According to r2SCAN, a-Mo45W55 (remark: a learned potential made the glass; some cells are partly ordered; this method failed its lab check) has a total thermal conductivity (T = 600 K) of 14.0 W/(m·K).

At the r2SCAN level, non-crystalline Cu27Mo26N16Zr31 (remark: a learned potential made the glass; this method failed its lab check) shows a total thermal conductivity (T = 600 K) of 8.51 W/(m·K).

At the r2SCAN level, a-Al13Cu31Ni9Zr47 (remark: a learned potential made the glass; this method failed its lab check) shows a total thermal conductivity (T = 100 K) of 1.90 W/(m·K), a total thermal conductivity (T = 150 K) of 2.66 W/(m·K), a total thermal conductivity (T = 200 K) of 3.39 W/(m·K), a total thermal conductivity (T = 250 K) of 4.10 W/(m·K), a total thermal conductivity (T = 400 K) of 6.20 W/(m·K) and a total thermal conductivity (T = 500 K) of 7.61 W/(m·K).